compound; symmetry; functional; result
Li2In2GeSe6; Cc; optB88-vdW; "unit cell volume 1160 Å³; number of formula units Z 4"
orthorhombic Se6 Te1 Zn7; Imm2, #44; r2SCAN+D3(BJ)-ATM; "unit cell volume (28 atoms) 650.3 Å³; volume per atom 23.22 Å³"
rock-salt lanthanum monotelluride; -; GGA-PBEsol; unit cell volume (Z = 4) 260.7 Å³
monoclinic Au5 Ga2; C2/c, #15; r²SCAN; "unit cell volume 507.1 Å³; number of formula units Z 4"
cubic S1 Te3 Zn4; P-43m, #215; Stillinger-Weber (force field); "unit cell volume 208.7 Å³; number of formula units Z 1; volume per atom 26.08 Å³"
TiSi31C32; P-43m; HSE; "unit cell volume 663.0 Å³; number of atoms in the cell 64; volume per atom 10.36 Å³"
monoclinic titanium dioxide (TiO2); C2/c, #15; r²SCAN; "unit cell volume 773.8 Å³; number of atoms in the cell 48"
BaPt2Bi2; P21/m; r2SCAN+rVV10; unit cell volume (Z = 2) 259.7 Å³
zinc-blende InP; F-43m; r2SCANh; "unit cell volume (8 atoms) 204.2 Å³; volume per atom 25.53 Å³"
cubic Ag1 F6 Te1; Fm-3m, #225; MS-B86bl; "unit cell volume 666.5 Å³; number of formula units Z 4; volume per atom 20.83 Å³"
trigonal C2H8B6O9; P3_121, #152; r2SCAN+rVV10; "unit cell volume (75 atoms) 882.8 Å³; volume per atom 11.77 Å³"
orthorhombic Cu1 Li2 P1; Cmcm, #63; r2SCAN+rVV10; "unit cell volume 231.2 Å³; number of formula units Z 4"
BiGaO3; Pcca; PET-OMAD-S (machine-learned potential); unit cell volume (20 atoms) 276.7 Å³
In8Sb2AsP3; Pm; GGA-PBEsol; unit cell volume (14 atoms) 333.4 Å³
Gd2Co3As; R-3m; r²SCAN; "unit cell volume (hexagonal axes, Z = 3) 313.4 Å³; volume per atom 17.41 Å³"
monoclinic Mo2 S3 Se2 Te3 W2; Pm, #6; r2SCAN+rVV10; unit cell volume (12 atoms) 260.2 Å³